Computed values

HfTiMo2 [P4/mmm]
functional: PBEsol+DMFT
electronic specific heat coefficient: 18.384 mJ/(mol K²)

MgCd2S2Se [Imm2]
functional: PET-OMAD-S (machine-learned potential)
minimum optical phonon frequency ω_min at the Γ point (imaginary modes negative): 48.29 cm-1
mean linear expansion coefficient α at 300 K: 3.292 10⁻⁶/K
thermodynamic Grüneisen parameter γth at 300 K: 0.358
isobaric heat capacity at 300 K: 138.90 J/(mol K)
S(298.15 K): 215.82 J/(mol K)

Sr3LaMn2W2O12 [P1]
functional: r2SCAN+U
phonon contribution to the entropy (T = 50 K): 38 J/(mol K)
phonon contribution to the entropy (T = 100 K): 134 J/(mol K)
phonon contribution to the entropy (T = 200 K): 322 J/(mol K)
phonon contribution to the entropy (T = 298 K): 472 J/(mol K)
phonon contribution to the entropy (T = 600 K): 782 J/(mol K)
phonon contribution to the entropy (T = 1000 K): 1028 J/(mol K)

Pd3Pt2Ni3 [R3m], at p = 16 GPa
functional: PBEsol+DMFT
electronic specific heat coefficient: 62.992 mJ/(mol K²)

NbSiSb [P4/nmm], (101)-oriented surface, slab thickness = 6.6 Å
functional: PBEsol+DMFT
electronic specific heat coefficient: 9.501 mJ/(mol K²)

delta′-dititanium nitride (Ti2N) [I4_1/amd], (100) in-plane biaxial strain of -3%
functional: PBEsol+DMFT
electronic specific heat coefficient: 4.113 mJ/(mol K²)

Ca2Pt4Ga3Si [P-4m2]
functional: DFT (r2SCAN)
energy above the convex hull: 31 meV per atom
atomization energy per atom: 4.96 eV per atom
total DOS at the Fermi energy: 0.44 per eV per atom
bare Sommerfeld coefficient: 10.5 mJ/(mol K²)
crystal density: 9.96 g/cm³
E_form (SOC): -0.932 eV per atom

BaMgGa3 [Cmcm]
functional: DFT (r2SCAN)
energy above the convex hull: 92 meV per atom
atomization energy per atom: 2.81 eV per atom
total DOS at the Fermi energy: 0.45 per eV per atom
bare Sommerfeld coefficient: 5.35 mJ/(mol K²)
crystal density: 4.83 g/cm³

Sc2ZnB2 [Cmmm]
functional: DFT (r2SCAN)
energy above the convex hull: 90 meV per atom
atomization energy per atom: 5.00 eV per atom
total DOS at the Fermi energy: 0.47 per eV per atom
bare Sommerfeld coefficient: 5.55 mJ/(mol K²)
crystal density: 4.38 g/cm³

Ba7Ge6 [Pnma]
functional: DFT (r2SCAN)
energy above the convex hull: 10 meV per atom
atomization energy per atom: 3.58 eV per atom
total DOS at the Fermi energy: 0.59 per eV per atom
bare Sommerfeld coefficient: 17.9 mJ/(mol K²)
crystal density: 5.06 g/cm³

Heusler TmAg2In
functional: DFT (r2SCAN)
energy above the convex hull: 0.0 meV per atom
total DOS at the Fermi energy: 0.33 per eV per atom
bare Sommerfeld coefficient: 3.08 mJ/(mol K²)
crystal density: 10.2 g/cm³

Hf4AuPN2 [P-6m2]
functional: DFT (r2SCAN)
energy above the convex hull: 111 meV per atom
atomization energy per atom: 6.59 eV per atom
total DOS at the Fermi energy: 0.27 per eV per atom
bare Sommerfeld coefficient: 5.04 mJ/(mol K²)
crystal density: 13.23 g/cm³
E_form (SOC): -1.372 eV per atom